Calculated properties

Within r²SCAN, from the Fermi surface, orthorhombic Ti3VC4 in Cmmm, orthorhombic is found to have a mean plasma energy ħω_p of 4.67 eV.
Bi9Sb4As3 in R-3m was studied in r²SCAN+rVV10, from the Fermi surface, where its mean plasma energy ħω_p equals 3.32 eV.
V2MoRu in Fm-3m was studied in r²SCAN, from the Fermi surface, where its mean plasma energy ħω_p equals 3.91 eV.
Lu2AsTe in R-3m was studied in r²SCAN+rVV10, from the Fermi surface, where its mean plasma energy ħω_p equals 4.27 eV.